Calculated properties

Compound & Space group & Case & Functional & Remark & Result \\
\hline
orthorhombic W$_3$Nb & Pmm2, no. 25 & - & PBEsol & - & lowest Γ-point phonon frequency excluding acoustic modes (imaginary reported as negative) 95.35 cm-1; λ 0.620; mean free path l$_e$ of conduction electrons at 300 K 3.748 nm \\
orthorhombic La$_4$Se$_5$S & Immm, no. 71 & - & HSE06 & - & calculated VBM–CBM gap 1.31 eV \\
monoclinic LiFeP$_2$O$_7$ & C2, no. 5 & - & r²SCAN+U & - & crystal density 3.38 g/cm3; E$_{compound}$ − E$_{competing}$ phases -22 meV/atom \\
monoclinic Tm$_4$O$_4$(BO$_3$)Cl & P2$_1$/c, no. 14 & - & r2SCAN & - & electron effective mass for density of states calculations 6.8 mₑ; effective density of states in the conduction band at 300 K 4.4e+20 per cm³; energy separation to the next conduction band 0.00 eV; hole effective mass m$_p$* 7.1 mₑ; m$_h$* (DOS) 5.8 mₑ; effective density of states in the valence band at 300 K 3.5e+20 per cm³ \\
triclinic C$_{32}$H$_{32}$CuN$_2$O$_{10}$ & P$\bar{1}$, no. 2 & - & r²SCAN+rVV10 & - & m* of holes at 5° from the c-axis 36 mₑ \\
Ba2YAlSe5 & P-1 & Y on Al's site, in the growth that favours it most & r²SCAN+rVV10 with HSE06 band edges & - & E$_f$(q = +2, E$_F$ = E$_{VBM}$) 1.43 eV; E$_f$(q = +1, E$_F$ = E$_{VBM}$) 1.37 eV; E$_f$(q = 0, E$_F$ = E$_{VBM}$) 1.73 eV \\
Ga4SnSb2Te & I-42m & at 8 GPa & r2SCAN & - & calculated smallest direct gap 1.025 eV \\
PoGa2S4 & I4/m & - & r2SCAN & - & static dielectric constant κ 12.8 \\
LaPt$_2$/CdTe(110) interface & - & - & r²SCAN with HSE06 band edges & this method failed its lab check & Φ$_{Bn}$ 0.14 eV; Φ$_{Bp}$ 1.10 eV \\
rhombohedral CdHgS$_2$ & R3m, no. 160 & +0.75% biaxial strain in the (10-10) plane & HSE06 & - & mean atomic volume 25.9 Å³/atom \\
rhombohedral Hf$_{12}$ZrN$_7$ & R$\bar{3}$, no. 148 & neutral missing zirconium atom, Zr-rich & r2SCAN & - & formation enthalpy 3.74 eV \\
orthorhombic K$_2$SiAs$_2$ & Ibam, no. 72 & - & HSE06+SOC & - & undoped Seebeck coefficient at 900 K in the density-of-states scattering model -285 μV/K \\
triclinic BaTaV$_2$O$_8$ & P1, no. 1 & - & r²SCAN+U & - & K$_0$ 61 GPa \\
rhombohedral Ba$_2$Ca & R$\bar{3}$m, no. 166 & - & r2SCAN & - & reflectivity for light of wavelength 450 nm 62 %; reflectivity for light of wavelength 550 nm 56 %; reflectivity for light of wavelength 633 nm 59 %; reflectivity for light of wavelength 650 nm 60 % \\
MoTeS/ZrSe$_2$ heterobilayer & - & - & r²SCAN+rVV10 & - & binding energy E$_b$ 15.66 meV Å⁻²; vdW gap width 3.342 Å; interface dipole Δ 0.008 eV \\
Pt9Ga3B4 & P-62c & neutral Pt vacancy, site 12i at 0.18 0.73 0.02, Pt-rich & r2SCAN & - & energy of formation with atoms fixed at their unrelaxed positions 1.97 eV; variation of the total magnetic moment 0.0 μ_B \\